Computed values

Sb1 Sc5 Se4 [Immm], wavelength: 555, thickness: 200 | DFT (PBEsol) | b* (yellowness/blueness) 0.0 | C* 0.0 | flat-surface solar absorptance 50 % | daylight transmittance at a film thickness of 200 nm 0.00 % | spectral width of the hyperbolic region 0.00 eV | reflectivity difference ΔR between polarisations at λ = 555 nm 2 points
C2 Ti1 V1 [R-3m], wavelength: 633, thickness: 10 | DFT (PBEsol) | b* (yellowness/blueness) -7 | C* 7 | flat-surface solar absorptance 48 % | daylight transmittance at a film thickness of 10 nm 20 % | spectral width of the hyperbolic region 0.00 eV | reflectivity difference ΔR between polarisations at λ = 633 nm 2 points
La3 Li1 Se4 [Pm-3m], wavelength: 633, thickness: 10 | DFT (PBEsol) | b* (yellowness/blueness) -3 | C* 4 | flat-surface solar absorptance 66 % | daylight transmittance at a film thickness of 10 nm 74 % | spectral width of the hyperbolic region 0.00 eV | reflectivity difference ΔR between polarisations at λ = 633 nm 0 points